Simulation summary

DFT (r2SCAN) predicts that NiSi3P4 (space group I-42m) has a rms displacement at 298 K (Ni, c) of 0.074 Å, a rms displacement at 298 K (Ni, perpendicular to c) of 0.075 Å, a rms displacement at 298 K (Si, c) of 0.074 Å, a rms displacement at 298 K (Si, perpendicular to c) of 0.075 Å, a rms displacement at 298 K (P, c) of 0.072 Å and a rms displacement at 298 K (P, perpendicular to c) of 0.073 Å.

DFT (r2SCAN) gives Mg₁₄CuCaO₁₆ (space group Pmmm) a rms displacement at 298 K (Mg, a) of 0.068 Å, a rms displacement at 298 K (Mg, b) of 0.064 Å, a rms displacement at 298 K (Mg, c) of 0.067 Å, a rms displacement at 298 K (O, a) of 0.069 Å, a rms displacement at 298 K (O, b) of 0.064 Å and a rms displacement at 298 K (O, c) of 0.069 Å.